Simulation summary

HfPdNiAl [P-6m2] by LDA => unit cell volume 119.5 Å³, number of formula units Z 2, volume per atom 14.93 Å³